With r2SCAN+rVV10, we obtain for TiSbTe4 (C2/m) a states at Fermi level with spin-orbit coupling of 0.50 per eV per atom. With DFT (r2SCAN), we obtain for BaIn2Sn3 (P6/mmm) a states at Fermi level with spin-orbit coupling of 0.51 per eV per atom.